[r2SCAN] intermetallic SrMg3Pt in P2_1/m, no. 11: Vzz(Sr) = 4.66 ×10²¹ V/m², quadrupole asymmetry parameter for strontium = 0.85, Sr quadrupolar coupling constant CQ (absolute value) = 34.4 MHz, highest NQR transition frequency for Sr = 5.38 MHz
[r2SCAN] Y3PdO in Cmcm: Vzz(O) = 1.20 ×10²¹ V/m², quadrupole asymmetry parameter for oxygen = 0.51, O quadrupolar coupling constant CQ (absolute value) = 0.743 MHz, highest NQR transition frequency for O = 0.213 MHz
[r²SCAN+rVV10] Ba4SrTe5 in I4/mmm: Vzz(Sr) = -1.78 ×10²¹ V/m², quadrupole asymmetry parameter for strontium = 0.00, Sr quadrupolar coupling constant CQ (absolute value) = 13.1 MHz, highest NQR transition frequency for Sr = 2.19 MHz
[r2SCAN] intermetallic Zr2Pd3In in P-3m1, no. 164: Vzz(In) = -0.33 ×10²¹ V/m², quadrupole asymmetry parameter for indium = 0.00, In quadrupolar coupling constant CQ (absolute value) = 6.07 MHz, highest NQR transition frequency for In = 1.01 MHz
[r2SCAN] intermetallic V2Co3Ru in Cmmm, no. 65: Vzz(V) = 1.56 ×10²¹ V/m², quadrupole asymmetry parameter for vanadium = 0.39, V quadrupolar coupling constant CQ (absolute value) = 1.97 MHz, highest NQR transition frequency for V = 0.415 MHz, Vzz(Ru) = 0.88 ×10²¹ V/m², quadrupole asymmetry parameter for ruthenium = 0.57
[r²SCAN+rVV10] Br2CeSe2 in C2/m, no. 12: Vzz(Br) = -8.19 ×10²¹ V/m², quadrupole asymmetry parameter for bromine = 0.80, Br quadrupolar coupling constant CQ (absolute value) = 61.1 MHz, highest NQR transition frequency for Br = 33.7 MHz
[r²SCAN+rVV10] zinc chloride in P4_2/nmc, no. 137: Vzz(Zn) = 0.52 ×10²¹ V/m², quadrupole asymmetry parameter for zinc = 0.00, Zn quadrupolar coupling constant CQ (absolute value) = 1.53 MHz, highest NQR transition frequency for Zn = 0.459 MHz, Vzz(Cl) = -12.4 ×10²¹ V/m², quadrupole asymmetry parameter for chlorine = 0.76
[r2SCAN] EuSbO2Br in Cmcm: Vzz(Eu) = 5.23 ×10²¹ V/m², quadrupole asymmetry parameter for europium = 0.19, Eu quadrupolar coupling constant CQ (absolute value) = 114 MHz, highest NQR transition frequency for Eu = 34.0 MHz, Vzz(Sb) = -28.3 ×10²¹ V/m², quadrupole asymmetry parameter for antimony = 0.19